Computed values

r²SCAN run on TlCuHg2Te4 (space group I-42m) finished: net moment = 0.0 μB/atom
MACE-MPA-0 (machine-learned potential) run on TiRhNiAl (space group P4mm) finished: lowest optical phonon at the zone centre (negative if imaginary) = 130.9 cm⁻¹
r2SCAN+D4 run on AlOI (space group Pmmn) finished: lowest optical vibration at Γ = 51 cm⁻¹, highest vibration at Γ, with the longitudinal shift = 717 cm⁻¹
r²SCAN run on Ho3Mg3PdIn2H (space group Amm2) finished: density = 7.03 g/cm³, states at Fermi level = 0.399 per eV per atom
r²SCAN run on TlPaF6 (space group R-3) finished: energy of formation = -3.5 eV/atom
SCAN run on rock-salt YSe (space group Fm-3m) finished: computed band gap = 0.0 eV; vs measured: band gap = 0 eV (a metal, no gap)
WC run on perovskite KTaO3 (remark: doubtful) finished: hole mass (harmonic mean over directions) = 1.476 m_e
r2SCAN+U run on LiV2F6 (space group P312) finished: largest atomic moment = 2.20 μB, magnetisation = 0.59 T, lead of parallel spins over the best other order = 9 meV per magnetic atom
GGA-PBEsol run on hcp Cd (space group P63/mmc), -0.8% uniaxial strain along [0001] finished: resistivity times mean free path, ρλ (in the basal plane) = 12.21 10⁻¹⁶ Ω m², resistivity times mean free path, ρλ (along c) = 11.21 10⁻¹⁶ Ω m²
r²SCAN run on ThMn2Be2 (space group I4/mmm) finished: density = 7.25 g/cm³, energy above competing phases = 188 meV/atom, cohesive energy = 3.96 eV/atom, states at Fermi level = 0.54 per eV per atom
r2SCAN, from the optical spectrum run on Na2CdBi (space group Fm-3m) finished: plasma energy of the free electrons = 5.01 eV
PBEsol, quasi-harmonic to first order run on RbNaCdTe2 (space group I-4m2) finished: mean linear thermal expansion at 300 K by PBEsol = 32.9 10⁻⁶/K, mean Grüneisen parameter at 300 K by PBEsol = 1.47, thermal pressure coefficient at 300 K by PBEsol = 1.76 MPa/K